Simulation summary

At the DFT-r2SCAN level, Fr3RbTe2O8 (space group #164) shows an enthalpy of formation of -1.50 eV per atom.

At the DFT-r2SCAN level, WPd6Ag (space group #123) (remark: metallic, and in good metals electrons carry most of the heat) shows a bulk/shear modulus ratio of 2.45, a longitudinal elastic wave velocity (vl) of 4.79 km/s, a S-wave velocity VS of 2.47 km/s, a vm of 2.76 km/s, a TD of 332 K and a theoretical minimum κL of 0.88 W/(m·K).

At the N12 level, NH4At (space group #44) (remark: without LO-TO splitting) shows a highest optical phonon frequency at Γ of 3381 1/cm.

According to DFT-r2SCAN, Cu2B2SeS3 (space group #5) has a theoretical density of 4.57 g/cm3, a formation energy ΔEcp relative to the most competing phases of 21 meV/atom and a cohesive energy of 4.31 eV per atom.

At the r2SCAN50 level, KGeP (space group #160) shows a calculated minimum vertical band gap of 3.936 eV.

At the PBEsol+DMFT level, VWSe3Te (space group #12) shows a largest persistent d-electron local moment in the paramagnet of 0.609 Bohr magnetons, a largest instantaneous d-electron local moment of 1.977 Bohr magnetons and a m*/m_band of 1.386.

According to DFT-r2SCAN, CaSiTeO6 (space group #149) (absolute temperature 600 K) has a median speed of the phonons responsible for heat conduction along the hardest heat-flow direction of 2.2 km/s and a median lifetime of phonons carrying heat along the worst-conducting direction of 5.7 ps.

According to r2SCAN+rVV10, aluminum silicon barium oxide glass (Si/(Al+Si+Ba) = 0.22, Ba/(Al+Si+Ba) = 0.06) (remark: a learned potential made the glass) has a Cahill minimum lattice thermal conductivity at 300 K of 1.2 W/(m·K), a high-temperature amorphous limit of thermal conductivity (Cahill–Pohl) of 1.5 W/(m·K), a longitudinal wave velocity of 6.53 km/s and a vT of 3.73 km/s.

According to r2SCAN+rVV10, CaYCuTeSe2 (space group #63) has an energy above the hull (EAH) of 41 meV/atom, a cohesive energy of 4.70 eV per atom, a theoretical density of 5.25 g/cm3 and an energy of formation including the spin-orbit interaction of -1.597 eV per atom.

At the r2SCAN+rVV10 with HSE06 band edges level, the Zr3AlN(021)/NdN(100) interface (remark: this method failed a lab check: a barrier's change between two metals on one substrate; 4f levels left out) shows an n-SBH of -0.52 eV and a p-SBH of 1.01 eV.

At the r2SCAN+rVV10 level, the (101) surface of AgZn2AlTe4 (space group I-42m) shows a surface energy γ of 0.50 J m-2.

According to DFT (LDA), BaRhIrAl2 (space group #119) has a mean atomic volume of 19.7 Å3/atom.

At the DFT-r2SCAN level, YHfCu2Ga2 (space group P-6m2) shows an interband contribution to ε2 at 3 eV of 9.4 and an interband contribution to ε2 at 5 eV of 11.

According to HSE06+SOC, HfZr2Pt4Sb4 (space group I-42m) has a S (undoped, 600 K) of -274 μV K⁻¹ and a S (undoped, 900 K) of -152 μV K⁻¹.

According to DFT-r2SCAN, PuNi3-type NdIr3 has a single-crystal elastic constant C11 of 319 GPa, a single-crystal elastic constant C12 of 177 GPa, a single-crystal elastic constant C13 of 133 GPa, a single-crystal elastic constant C33 of 375 GPa, a single-crystal elastic constant C44 of 50.3 GPa and a single-crystal elastic constant C14 of 32.0 GPa.

According to r2SCAN+U shifted to the HSE06 gap, Li2Mn2OF6 (space group #2) has a refractive index (589 nm, 27° from c) of 1.58, a n (λ = 589 nm, E at 45° to a) of 1.68 and a n (λ = 589 nm, E at 35° to b) of 1.73.